| compound | symmetry | method | result |
|---|---|---|---|
| rhombohedral CdGe3S4 | R-3m, rhombohedral | r2SCAN+rVV10 | unit cell volume (hexagonal axes, 48 atoms) 1048 Å³; volume per atom 21.84 Å³ |
| tetragonal Zr2MoAl3 | P4/mmm, tetragonal | r2SCAN | unit cell volume (6 atoms) 107.0 Å³ |